Calculated properties

strontium orthogermanate (Sr2GeO4) (space group Fddd, No. 70), Sr vacancy by r2SCAN with HSE06 band edges => emission width at 300 K (electron capture at charge -1) 0.68 eV
PbCoTi2 (space group F-43m, No. 216), lattice parameters set to Ti2CoAl values by DFT (PBEsol) (remark: without LO-TO splitting) => highest zone-center phonon 307 cm-1
C10H8MnN6O4S2 (space group P-1, No. 2) by r2SCAN+rVV10 => mean Bader charge (Mn) 1.64 e, mean Bader charge (C) 0.48 e, mean Bader charge (O) -0.66 e, mean Bader charge (N) -0.97 e, mean Bader charge (H) 0.19 e, mean Bader charge (S) 0.25 e
H2ICl2 (space group C2/c, No. 15) by r2SCAN+rVV10 => interband ε2 (3 eV) 1.1, interband ε2 (5 eV) 0.11
Al7Se10 (space group R32) by r2SCAN+rVV10 => electrons per atom (filled shells, Al 3p) 1.7, electrons per atom (filled shells, Se 4p) 4.6, band centre from the valence band top (filled shells, Se 4p) -2.74 eV
AlPtSc (space group Pnma, No. 62) by r2SCAN meta-GGA => electrons per atom (filled shells, Sc 3d) 1.8, band centre from the Fermi level (filled shells, Sc 3d) -2.47 eV, electrons per atom (filled shells, Pt 5d) 9.0, band centre from the Fermi level (filled shells, Pt 5d) -4.20 eV, electrons per atom (filled shells, Al 3p) 2.4, band centre from the Fermi level (filled shells, Al 3p) -3.41 eV
RhPt14Sb (space group Cmmm) by r2SCAN meta-GGA => colour CIELAB (L*) 88, colour CIELAB (a*) 1, colour CIELAB (b*) 5, colour CIELAB (C*) 5
Cr2VC (space group Cmcm, No. 63) by r2SCAN meta-GGA => rms displacement at 298 K (V, a) 0.053 Å, rms displacement at 298 K (V, b) 0.063 Å, rms displacement at 298 K (V, c) 0.068 Å, rms displacement at 298 K (Cr, a) 0.052 Å, rms displacement at 298 K (Cr, b) 0.054 Å, rms displacement at 298 K (Cr, c) 0.050 Å
Nb2TaTi2B6 (space group Cmmm, No. 65) by r2SCAN meta-GGA => field gradient Vzz (Ti) -1.09 ×10²¹ V/m², field gradient's asymmetry (Ti) 0.67, quadrupole coupling size (Ti) 6.50 MHz, highest NQR line (Ti) 1.33 MHz, field gradient Vzz (Ta) 12.7 ×10²¹ V/m², field gradient's asymmetry (Ta) 0.82
MnMoSrP2 (space group I-4m2, No. 119) by r2SCAN meta-GGA => magnetic moment 0.63 μB/atom
RhTa/HfSiO4 interface by r2SCAN with HSE06 band edges (remark: a learned potential made the glass; doubtful) => hole barrier 4.497 eV
Cu2Rb3Br2Cl5 (space group I4/mmm, No. 139) by r2SCAN+U+rVV10 => electrons per atom (filled shells, Cl 3p) 5.6, band centre from the Fermi level (filled shells, Cl 3p) -2.22 eV
InSc5 (space group Cmmm, No. 65) by r2SCAN meta-GGA => states at the Fermi level 0.56 per eV per atom
Sn3InTl3S8 (space group R-3m, No. 166), 119Sn Mössbauer spectrum by r2SCAN+rVV10 => isomer shift against CaSnO3 or SnO2 (Sn) 2.11 mm/s, quadrupole splitting (Sn) -0.26 mm/s, field gradient Vzz (Sn) 3.13 ×10²¹ V/m², field gradient's asymmetry (Sn) 0.35
Al7Ni26Zr67 metallic glass by r2SCAN meta-GGA (remark: a learned potential made the glass) => density 6.76 g/cm³
C11H10BrN3O (space group P-1, No. 2) by r2SCAN+rVV10 => elastic constant (C24) -2.0 GPa, elastic constant (C25) 1.4 GPa, elastic constant (C26) -1.2 GPa, elastic constant (C34) -2.6 GPa, elastic constant (C35) 5.1 GPa, elastic constant (C36) -1.9 GPa